Formula  Symmetry  Theory  Result
monoclinic Ta₂PdS₆  C2/m, No. 12  r²SCAN+rVV10  elastic constant (C11) 41.9 GPa; elastic constant (C12) 11.9 GPa; elastic constant (C13) 20.4 GPa; elastic constant (C22) 211 GPa; elastic constant (C23) 33.3 GPa; elastic constant (C33) 186 GPa
hexagonal Zr₅Pb₃Ge  P6₃/mcm, No. 193  DFT (r2SCAN)  states at Fermi level with spin-orbit coupling 0.56 per eV per atom